1. Bi1 N2 P1 Sr6 (Fm-3m, #225): PET-OMAD-S (machine-learned potential) unit cell volume 1053 Å³, number of formula units Z 4
2. Cd1 Se2 Te2 Zn3 (Pm, #6): PBEsol unit cell volume 212.1 Å³, number of formula units Z 1
3. Ge1 Ni2 Pd1 Pt1 Si3 (Pm, #6): BLYP unit cell volume (Z = 1) 121.1 Å³, volume per atom 15.14 Å³
4. SrCa2TeN4 (Pmn21): vdW-DF2 unit cell volume (Z = 2) 319.7 Å³
5. Ga5 Si1 Sr5 (P-6m2, #187): r2SCAN unit cell volume (Z = 1) 292.3 Å³, volume per atom 26.57 Å³
6. BaNa6As (R-3m): PBEsol unit cell volume (hexagonal axes) 816.9 Å³, number of formula units Z 3
7. Fe17 Sc2 (R-3m, #166): PBEsol unit cell volume (hexagonal axes) 677.9 Å³, number of formula units Z 3
8. silicon carbide (SiC) (P-6m2, #187): r2SCAN+D3(BJ) unit cell volume 17.71 Å³, number of atoms in the cell 2
9. O1 Pb4 Sb2 (I4/mmm, #139): PBEsol unit cell volume (Z = 2) 386.0 Å³, volume per atom 27.57 Å³
10. Ge3 O8 Si1 (P2, #3): PBEsol unit cell volume 106.0 Å³, number of atoms in the cell 12, volume per atom 8.835 Å³
11. PbHgSSe (P4/mmm): PET-OMat-S (machine-learned potential) unit cell volume (Z = 1) 103.7 Å³, volume per atom 25.94 Å³
12. Al1 As4 Ga3 (P3m1, #156): PBEsol unit cell volume 181.5 Å³, number of atoms in the cell 8, volume per atom 22.69 Å³